Calculated properties

| formula | space group | functional | result |
|---|---|---|---|
| niobium tetratelluride (NbTe₄) | P4/ncc | r2SCAN+rVV10 | unit cell volume (Z = 12) 1780 Å³ |
| GaGeInO₄ | R3m | SevenNet-0 (machine-learned potential) | conventional cell volume (hexagonal axes, 21 atoms) 286.8 Å³ |
| GaAlN₂ | P3m1 | PBEsol | conventional cell volume 43.76 Å³; number of formula units Z 1; volume per atom 10.94 Å³ |
| CaHOF | R3m | SevenNet-l3i5 (machine-learned potential) | unit cell volume (hexagonal axes) 166.9 Å³; number of atoms in the cell 12 |
| FeIn₃O₆ | Ia3̄ | r2SCAN+U | unit-cell volume (Z = 8) 996.0 Å³ |
| Cs₂LuInF₆ | Fm3̄m | r2SCAN | unit-cell volume 860.0 Å³; number of formula units Z 4 |
| Sc₅ZrN₆ | C2/m | r2SCAN | cell volume V 275.3 Å³; number of atoms in the cell 24 |
| NaCo₃O₆ | C2/m | r2SCAN+rVV10 | conventional cell volume (Z = 2) 219.8 Å³ |
| WTiO₄ | I4₁md | r2SCAN | volume of the conventional unit cell (24 atoms) 262.5 Å³; volume per atom 10.94 Å³ |
| Ag₄Cu₄Bi₃Sb | P4̄3m | HISS | conventional cell volume (Z = 1) 249.2 Å³; volume per atom 20.76 Å³ |
| Co₂Ni₃CuAl₆ | Pmm2 | PET-OMat-S (machine-learned potential) | cell volume (12 atoms) 144.7 Å³ |
| Pb4STe3 | C2/m | r2SCAN+SOC | unit cell volume 519.4 Å³; number of formula units Z 2 |
| NaBaP | P6₃/mmc | r2SCAN | volume of the unit cell (Z = 2) 171.4 Å³; volume per atom 28.56 Å³ |
| Ba₂AuBO₃ | P3̄m1 | r2SCAN+rVV10 | volume of the unit cell 286.9 Å³; number of formula units Z 2 |
| manganese(II,III) oxide (Mn₃O₄) | I4₁/amd | PBE | conventional cell volume 316.7 Å³; number of formula units Z 4 |
| TiTa₅Pt₂ | P4̄m2 | LAK | conventional cell volume 140.3 Å³; number of atoms in the cell 8 |
| SrCaMgAsSb | Cmc21 | r2SCAN | volume of the unit cell 593.6 Å³; number of formula units Z 4 |
| CaCdHg6S8 | P-42m | PBE | unit cell volume 438.5 Å³; number of formula units Z 1 |
| La₆NbO₁₂ | R3̄ | r2SCAN | unit-cell volume (hexagonal axes, Z = 3) 916.0 Å³ |
| Li₂YbVF₈ | I4̄ | r2SCAN+U | cell volume 253.9 Å³; number of formula units Z 2 |
| cubic cesium lead chloride | Pm3̄m | PBEsol | cell volume (Z = 1) 177.5 Å³ |
| CdHgSeTe | P3m1 | Stillinger-Weber (force field) | unit cell volume 122.7 Å³; number of formula units Z 1 |
| Ti3Pb5 | Pmmm | PBEsol | volume of the conventional unit cell (Z = 1) 184.7 Å³ |
| ordered Hf₀.₅Ti₀.₅N | P4/mmm | r2SCAN | unit cell volume (4 atoms) 42.56 Å³ |